- monoclinic Mn2ZnS3 (manganese zinc sulfide) (space group C2/c, no. 15): PET-OMat-S (machine-learned potential) (remark: not the ground state) volume of the unit cell (24 atoms) 412.2 Å³
- Ba2Y2O5 (space group C2/m): DFT (r2SCAN) volume of the unit cell (Z = 2) 312.7 Å³
- tetragonal Ta-W-Al compound Ta5W4Al (space group P4/mmm, no. 123): rMS-RPBEl volume of the unit cell (10 atoms) 166.7 Å³
- monoclinic CoCaTeO5 (space group C2/c, no. 15): DFT (PBEsol) volume of the unit cell 413.0 Å³, number of formula units Z 4, volume per atom 12.91 Å³
- tetragonal Mg-Pd-Cu compound Mg3Pd2Cu (space group P4/mmm, no. 123): DFT (r2SCAN) volume of the unit cell (6 atoms) 93.30 Å³
- cubic BiLi3 (space group Fm-3m, no. 225): DFT (PBE) volume of the unit cell 304.1 Å³, number of formula units Z 4
- orthorhombic CoNi3GaGe3 (cobalt nickel gallium germanide) (space group Pmn21, no. 31): DFT (r2SCAN) volume of the unit cell (Z = 2) 210.4 Å³, volume per atom 13.15 Å³
- tetragonal Yb-Gd-Cu compound YbGdCu4 (space group I-4m2, no. 119): DFT (r2SCAN) volume of the unit cell (12 atoms) 197.0 Å³, volume per atom 16.42 Å³